Simulation summary

According to r2SCAN, V5Ge [Cmmm] has a 11 component of the elastic stiffness tensor in Voigt notation of 324 GPa, a 12 component of the elastic stiffness tensor in Voigt notation of 135 GPa, a 13 component of the elastic stiffness tensor in Voigt notation of 118 GPa, a 22 component of the elastic stiffness tensor in Voigt notation of 260 GPa, a 23 component of the elastic stiffness tensor in Voigt notation of 141 GPa and a 33 component of the elastic stiffness tensor in Voigt notation of 315 GPa.

At the r2SCAN+rVV10 shifted to the HSE06 gap level, C6H2O2F4 [P21/c] shows a principal index of refraction at λ = 589 nm with vibration direction 19° from c of 1.57, a refractive index along the b axis at 589 nm of 1.69 and a n(589 nm) at 37° from the a axis of 1.89.

According to HSE06, Ti2N [R-3m] (at 8 GPa) has a lowest ω_opt(Γ) (< 0 if imaginary) of 239.4 1/cm.

At the r2SCAN level, YNb3Se6 [P63/mcm] shows a zz component of the Y electric-field-gradient tensor in its principal axis system of -7.82 ×10²¹ V/m², an asymmetry parameter η of the Y EFG tensor of 0.00, a zz component of the Se electric-field-gradient tensor in its principal axis system of -3.29 ×10²¹ V/m² and an asymmetry parameter η of the Se EFG tensor of 0.92.

According to HSE06, Sn on Sc's site in amorphous Sc2O3 (remark: this method missed its lab check; a learned potential made the glass) has a standard deviation over sites of the vertical charge transition level above the VBM, charge 0 to +1 of 0.19 eV, a standard deviation over sites of the vertical charge transition level above the VBM, charge 0 to -1 of 0.16 eV and a standard deviation over sites of the vertical charge transition level above the VBM, charge -1 to 0 of 0.31 eV.

At the r2SCAN level, RuRhPtAl3 [Amm2] shows an average volume per atom of 13 A^3/atom.

At the r2SCAN level, NaO3 [Imm2] shows a maximum local moment m_max of 0.30 Bohr magnetons, a magnetization of 0.00 T and a magnetic energy difference ΔE = E_other − EFM (lowest-energy other order) of -6 meV per magnetic atom.

At the r2SCAN level, La6PtSn2 [P-62m] shows a bulk modulus B of 49 GPa.

According to r2SCAN+rVV10, P6/mmm YCu5(10-10) on C2/c YNbO4(010) has a closest atomic contact across the interface of 2.15 Å and an interface dipole Δ of -0.391 eV.

At the r2SCAN level, Na2ZnGeO4 [Pc] shows a B/G of 2.63, a longitudinal acoustic velocity of 5.50 km/s, a shear wave velocity of 2.76 km/s, an average elastic wave velocity vm of 3.10 km/s, a Debye temperature (ΘD) of 390 K and a lower limit of lattice thermal conductivity of 1.1 W m⁻¹ K⁻¹.

At the r2SCAN level, AgInS2 [R-3m] shows a phonon contribution to the Helmholtz free energy (T = 50 K) of 26 meV/atom, a phonon contribution to the Helmholtz free energy (T = 100 K) of 21 meV/atom, a phonon contribution to the Helmholtz free energy (T = 200 K) of -3 meV/atom, a phonon contribution to the Helmholtz free energy (T = 298 K) of -38 meV/atom, a phonon contribution to the Helmholtz free energy (T = 600 K) of -187 meV/atom and a phonon contribution to the Helmholtz free energy (T = 1000 K) of -445 meV/atom.

According to r2SCAN, Gd2HfO5 [Cmcm] has a formation energy per atom of -3.7 eV/atom.

According to r2SCAN+rVV10, K5CuAs2 [P63/mmc] has an energy above the convex hull of 0.0 meV/atom, an E_coh per atom of 2.32 eV/atom and a theoretical density of 2.60 g/cm^3.

At the PBEsol level, NaRbSe [P4/nmm] shows a lowest ω_opt(Γ) (< 0 if imaginary) of -79.96 1/cm, an average high-frequency dielectric constant of 4.263 and a n∞ (orientational average) of 2.065.

According to r2SCAN, BaPt2Sn [Pnma] has a free-carrier plasma energy without interband screening of 3.05 eV, a lowest of the three principal unscreened plasma energies of 2.33 eV, a position of the lowest plasmon resonance of 10.89 eV, a −ε′/ε″ (633 nm) of 0.11, an absorptance averaged over the solar spectrum in the opaque limit of 46 % and a visible light transmittance of a 10 nm film of 29 %.

At the r2SCAN+rVV10 with HSE06 band edges level, Cmce KO(111) on top of P-3m1 PtS2(0001) shows a valence band lineup (film measured from the substrate) of -0.0538 eV and a conduction band lineup (film measured from the substrate) of 2.98 eV.